First-principles data

We ran r2SCAN on Dy3Ag4Sn4 (space group #71) and found that its DOS at E_F with SOC is 0.21 per eV per atom.
When FeAu2 (space group #12) is calculated with r2SCAN, the DOS at E_F with SOC is 0.47 per eV per atom.
When Ag7Te3Se (space group #8) is calculated with r²SCAN+rVV10, the DOS at E_F with SOC is 0.36 per eV per atom.
We ran r2SCAN on K3Au2 (space group #71) and found that its DOS at E_F with SOC is 0.35 per eV per atom.
When RuIrB2 (space group #187) is calculated with r2SCAN, the DOS at E_F with SOC is 0.31 per eV per atom and the atomisation energy per atom including spin-orbit effects is 6.51 eV atom⁻¹.
When Ta3Te4S2 (space group C2/m) is calculated with r²SCAN+rVV10, the DOS at E_F with SOC is 0.32 per eV per atom.
We ran r2SCAN on RhPd2AuIn4 (space group #166) and found that its DOS at E_F with SOC is 0.43 per eV per atom.
When WNi3Pt12 (space group #123) is calculated with r2SCAN, the DOS at E_F with SOC is 1.07 per eV per atom and the atomisation energy per atom including spin-orbit effects is 5.31 eV atom⁻¹.
We ran r2SCAN on CaPt3O4 (space group Pm-3n) and found that its DOS at E_F with SOC is 0.13 per eV per atom and its atomisation energy per atom including spin-orbit effects is 4.84 eV atom⁻¹.
We ran r2SCAN on HfNbN (space group #156) and found that its DOS at E_F with SOC is 0.21 per eV per atom and its atomisation energy per atom including spin-orbit effects is 6.93 eV atom⁻¹.
When K4MnNp3Te8 (space group R-3m) is calculated with r²SCAN+rVV10, the DOS at E_F with SOC is 0.23 per eV per atom.
We ran r2SCAN on LaPt4Au (space group F-43m) and found that its DOS at E_F with SOC is 0.60 per eV per atom.
When Sr2PtCu3Sb4 (space group P-4m2) is calculated with r2SCAN, the DOS at E_F with SOC is 0.35 per eV per atom.
We ran r2SCAN on Hf4Fe3Ru (space group #123) and found that its DOS at E_F with SOC is 0.26 per eV per atom and its atomisation energy per atom including spin-orbit effects is 5.82 eV atom⁻¹.
When AuGaSn (space group P-1) is calculated with r2SCAN, the DOS at E_F with SOC is 0.31 per eV per atom.
When Sr2PdAuIn4 (space group Amm2) is calculated with r2SCAN, the DOS at E_F with SOC is 0.38 per eV per atom.